DFT results

According to PBEsol+DMFT, Pd5AgS (space group P4/mmm) has a Sommerfeld coefficient γ of 9.121 mJ/(mol K²).

At the PBEsol+DMFT level, Rh₄VMg₃ (space group P4/mmm) shows a Sommerfeld coefficient γ of 17.080 mJ/(mol K²).